Calculated properties

Calculations on Ba2Fe2P2N [C2/m] with r2SCAN shifted to the HSE06 gap yield a 589 nm refractive index for polarization 17° off the c-axis of 2.98, a refractive index n along [010] at λ = 589 nm of 4.22 and an index of refraction at 589 nm along a principal axis tilted 15° from a of 4.11.

With DFT (r2SCAN), we obtain for MgZrAu2 [Fm-3m] a N(E_F) of 0.46 per eV per atom.

With DFT (r2SCAN), we obtain for ScNb3S6 [P6322] a modulus of elasticity in shear of 64 GPa and a Young's modulus E of 157 GPa.

Calculations on Fr2Be3S4 [Ibam] with DFT (r2SCAN) yield an electron effective mass m_e* along the b direction of 0.44 mₑ, an effective electron mass in the a direction of 0.44 mₑ and an electron effective mass along the c axis of 0.59 mₑ.

Calculations on InAlSb2 [R3m] (at 300 K) with r2SCAN+rVV10 yield a size of cubic forces relative to harmonic forces in per cent for classical thermal motion of 18, a 100 × τ_4ph⁻¹/τ_total⁻¹ for heat-carrying modes of 18 and an off-diagonal contribution to lattice thermal conductivity in percent of 0.00.

With EAM (force field), we obtain for TaW2Mo [Imm2] (remark: without LO-TO splitting) a highest-frequency Γ mode without LO–TO splitting of 237 cm-1.

Calculations on CrB-type YGe [Cmcm] with optB88-vdW yield a near-Fermi-level density of states (DOS, window half-width ≈ 0.4 eV) of 0.536 states/eV per atom.

With r2SCAN with HSE06 band edges, we obtain for lithium at the strontium position in SrZrF6 (strontium hexafluorozirconate) [Cmme] a zero-phonon line for electron capture in charge state 0 of 7.74 eV, a relaxation energy for electron capture in charge state 0 of 3.32 eV, a luminescence band maximum for radiative capture of an electron by the defect with charge 0 of 4.43 eV and a FWHM at room temperature of the luminescence from electron capture by a centre of charge 0 of 1.10 eV.